SevenNet-l3i5+D3(BJ) (machine-learned potential) predicts that rhombohedral Al4C3 in R-3m has a conventional cell volume (hexagonal axes) of 239.2 Å³, a number of atoms in the cell of 21 and a volume per atom of 11.39 Å³.

PET-OMat-S (machine-learned potential) predicts that magnesium carbodiimide in I-42d, No. 122 has a conventional cell volume (Z = 8) of 457.3 Å³.

MACE-MPA-0 (machine-learned potential) predicts that TaV4C5 in I4/mmm, No. 139 has a conventional cell volume of 190.6 Å³ and a number of formula units Z of 2.

r2SCAN predicts that MgLi2Cl4 in Cmmm, No. 65 has a conventional cell volume (14 atoms) of 269.1 Å³ and a volume per atom of 19.22 Å³.

MACE-MPA-0 (machine-learned potential) gives GaBAl6N4As4 in P1 (remark: doubtful: it relaxed to a cell whose proportions differ from the given one's by over 8%) a conventional cell volume (16 atoms) of 243.3 Å³.

MACE-MPA-0 (machine-learned potential) gives Sr2RuAlSe6 in Fm-3m a conventional cell volume of 1000 Å³, a number of atoms in the cell of 40 and a volume per atom of 25.01 Å³.

r2SCAN predicts that CsCl-type AgSc has a conventional cell volume of 39.79 Å³ and a number of atoms in the cell of 2.

mBEEF predicts that LiRbTe in P4/nmm, No. 129 has a conventional cell volume of 194.4 Å³ and a number of formula units Z of 2.

r2SCAN gives Fe2CdAg2S5 in Cc, No. 9 a conventional cell volume of 872.4 Å³ and a number of atoms in the cell of 40.

r2SCAN predicts that Al5Co4W in P4/mmm, No. 123 has a conventional cell volume of 120.9 Å³ and a number of formula units Z of 1.

HSE06 gives alpha-SnO in P4/nmm a conventional cell volume (4 atoms) of 73.20 Å³ and a volume per atom of 18.30 Å³.

PET-OMAD-S (machine-learned potential) predicts that Mg5CdTe6 in P3m1, No. 156 has a conventional cell volume of 401.8 Å³, a number of formula units Z of 1 and a volume per atom of 33.49 Å³.

r2SCAN+rVV10 gives IrTeCl in C2/m, No. 12 a conventional cell volume (12 atoms) of 283.6 Å³.

PBEsol predicts that Ga6NP2As3 in P3m1, No. 156 has a conventional cell volume (12 atoms) of 238.4 Å³ and a volume per atom of 19.86 Å³.

r2SCAN+rVV10 predicts that Mo3Ta2Si in P63/mmc, No. 194 has a conventional cell volume (12 atoms) of 193.2 Å³ and a volume per atom of 16.10 Å³.

r2SCAN+rVV10 predicts that GeMoO5 in P21/c, No. 14 has a conventional cell volume of 289.2 Å³ and a number of formula units Z of 4.